Calculated properties

## A7 elemental antimony
PBEsol results
unit-cell volume (hexagonal axes): 180.0 Å³
number of atoms in the cell: 6